Calculated properties

ZnLaPO [P4/nmm], point defect V_La, growth conditions giving the lowest defect formation energy by r²SCAN with HSE06 band edges => formation energy with Fermi level in mid gap 4.23 eV
CdMgTeSe [R3m] by Boltzmann equation in r²SCAN+rVV10 => share of the lattice thermal conductivity that is tunnelling between modes at 300 K by the Boltzmann equation in r2SCAN 1.00 %, ratio of the best direction's lattice thermal conductivity to the worst's at 300 K by the Boltzmann equation in r2SCAN 1.25, lattice thermal conductivity in its worst direction at 300 K by the Boltzmann equation in r2SCAN 5.61 W/(m K), mean width of the phonons, as a share of their frequency, at 300 K by the Boltzmann equation in r2SCAN 1.50 %, mean lattice thermal conductivity in r2SCAN with dispersion forces at 300 K 6.55 W/(m K)
Ga4B2As3Sb3 [P3m1], (0001) biaxial strain, ε∥ = +1.5%, ε⊥ = 0 by PBEsol => lowest optical phonon at the zone centre (negative if imaginary) 32.33 cm⁻¹
C6H17Ag2N3O5S2 [P21] by HSE06 => theoretical band gap 3.4 eV
InSb3Te6 [Pm] by LDA => energy of mixing from In2Te3 and Sb2Te3 in the R-3m structure 2.197 meV/atom
PuCe2Li3S6 [C2/m] by r2SCAN => net moment 0.6 μB per atom
CuY4PSe2 [P2/m] by r2SCAN => states at the Fermi level per eV per atom of its element (Y 4d) 0.81, states at the Fermi level per eV per atom of its element (Cu 3d) 0.056, states at the Fermi level per eV per atom of its element (P 3p) 0.097, states at the Fermi level per eV per atom of its element (Se 4p) 0.089
AlZnNO [Pmc21] by vdW-DF3-opt1 => volume 11 Å³ per atom
Ni12Er2As7 [P-6] by r2SCAN => band centre from the Fermi level (filled shells, As 4p) -5.09 eV
hexagonal NiSe, evaluated at temperature T = 300 K by r2SCAN => frequency below which heat is carried (50%) 99 cm-1, frequency below which heat is carried (90%) 163 cm-1
CaTeO3·H2O [P21/c] by r²SCAN+rVV10 => field gradient Vzz (Ca) -1.71 ×10²¹ V/m², field gradient's asymmetry (Ca) 0.87, quadrupole coupling size (Ca) 1.69 MHz, highest NQR line (Ca) 0.333 MHz, field gradient Vzz (Te) -46.1 ×10²¹ V/m², field gradient's asymmetry (Te) 0.08
GaZnAgS3 [Cm], point defect Cr_Zn by r²SCAN with HSE06 band edges => emission width at 300 K (electron capture at charge +1) 0.30 eV
Pnnm PtO2(110) on P21/c Ag2SiS3(001) by r²SCAN+rVV10 => work of separation 0.94 J/m², shortest distance across 2.21 Å, interface dipole 1.39 eV
GaN, strained +4.5% in shear between [1-100] and [11-20] by HSE06 => lowest optical phonon at the zone centre (negative if imaginary) 142.3 cm⁻¹
PtSO4 [P42/m], holes by HSE06 + spin-orbit coupling => Seebeck coefficient at 300 K (doping 1e+18 per cm³) 701 μV/K, Seebeck coefficient at 300 K (doping 1e+19 per cm³) 503 μV/K, Seebeck coefficient at 300 K (doping 1e+20 per cm³) 311 μV/K, Seebeck coefficient at 300 K (doping 1e+21 per cm³) 144 μV/K
In2Zn3Se6 [R3] by r²SCAN + spin-orbit coupling => valence split off energy 0.35 eV, valence spin splitting 6 meV, valence spin splitting coefficient α 0.21 eV Å, conduction spin splitting 0.00 meV